First-principles data

MACE-MPA-0 (machine-learned potential) predicts that tetragonal Zr2CoPtCu2Sn2 in P-4m2 has a cell volume V of 134.3 Å³ and a number of formula units Z of 1. r2SCAN+rVV10 gives orthorhombic GeMoO5 in Pbcn a cell volume V of 608.7 Å³ and a number of formula units Z of 8. DFT-r2SCAN gives rhombohedral Pb2ZnTeO6 in R-3 a cell volume V (hexagonal axes, Z = 3) of 386.4 Å³ and a volume per atom of 12.88 Å³. r2SCAN+rVV10 gives orthorhombic TiOBr (titanium(III) oxybromide) in Pmmn a cell volume V (6 atoms) of 107.2 Å³. r2SCAN+rVV10 gives Na3Ba2NpSe6 in C2/m a cell volume V (24 atoms) of 703.4 Å³. DFT-PBE gives trigonal In2GaP3 in P3m1 a cell volume V of 147.4 Å³ and a number of formula units Z of 1. AM05 predicts that cubic Mg2Sc6CO in Fm-3m has a cell volume V of 737.3 Å³ and a number of atoms in the cell of 40. DFT-r2SCAN predicts that triclinic In15IrV15SbO64 in P1 has a cell volume V (Z = 1) of 1067 Å³. DFT-r2SCAN gives hexagonal U5Ge4 in P6_3/mcm a cell volume V (18 atoms) of 416.3 Å³. DFT-PBEsol gives rhombohedral Tl3AsSe3 (thallium arsenic selenide) in R3m a cell volume V (hexagonal axes) of 584.8 Å³, a number of formula units Z of 3 and a volume per atom of 27.85 Å³. r2SCAN+U gives triclinic Mg3RuW4O16 in P-1 a cell volume V of 529.9 Å³ and a number of formula units Z of 2. DFT (LDA) predicts that Ba2CaPbTe4 in P2/m has a cell volume V of 286.5 Å³ and a number of formula units Z of 1.